Simulation summary

When Pt$_5$TlP in P4/mmm is calculated with DFT (r2SCAN), the conventional cell volume (Z = 1) is 112.8 Å³.
We ran DFT (PBEsol) on rhombohedral K$_2$Sn$_2$O$_3$ and found that its conventional cell volume (hexagonal axes, 21 atoms) is 442.7 Å³.
We ran DFT (r2SCAN) on Mn5Zn2Si in I4/mmm and found that its conventional cell volume is 205.4 Å³ and its number of formula units Z is 2.
We ran DFT (r2SCAN) on cubic Rb$_2$TeI$_6$ and found that its conventional cell volume is 1631 Å³ and its number of formula units Z is 4.
When SmSF in P4/nmm is calculated with DFT (r2SCAN), the conventional cell volume is 103.3 Å³ and the number of formula units Z is 2.
When ordered HgBr$_{0.5}$I$_{0.5}$ in I4mm is calculated with SevenNet-0 (machine-learned potential), the conventional cell volume (8 atoms) is 306.4 Å³.
When monoclinic AlGaO$_3$ in C2/m is calculated with WC, the conventional cell volume (Z = 4) is 204.0 Å³ and the volume per atom is 10.20 Å³.
We ran PET-MAD-S 1.6 (machine-learned potential) on AgCu8 in C2/m and found that its conventional cell volume is 218.8 Å³ and its number of atoms in the cell is 18.
When OsGe$_2$ in C2/m is calculated with DFT (r2SCAN), the conventional cell volume is 189.4 Å³ and the number of formula units Z is 4.
We ran DFT (PBE) on Cs$_2$TiCl$_6$ in Fm-3m and found that its conventional cell volume is 1202 Å³ and its number of atoms in the cell is 36.
When RbGd$_2$CuTe$_4$ in Cmcm is calculated with r2SCAN+rVV10, the conventional cell volume is 1033 Å³ and the number of formula units Z is 4.
When AuSn$_4$P$_2$ in C2/m is calculated with SevenNet-0 (machine-learned potential), the conventional cell volume (Z = 2) is 347.3 Å³.
When YReNi$_4$ in F-43m is calculated with MACE-MPA-0 (machine-learned potential), the conventional cell volume is 332.5 Å³ and the number of atoms in the cell is 24.
We ran DFT (r2SCAN) on SrPd$_4$Al in P4/mmm and found that its conventional cell volume is 205.4 Å³, its number of formula units Z is 2 and its volume per atom is 17.12 Å³.
We ran HSE06+D3(BJ) on C$_8$H$_{10}$P$_2$ in P2$_1$/c and found that its conventional cell volume is 436.5 Å³ and its number of formula units Z is 2.
We ran SevenNet-l3i5 (machine-learned potential) on CoNi$_2$Zn in R-3m and found that its conventional cell volume (hexagonal axes, 12 atoms) is 138.3 Å³.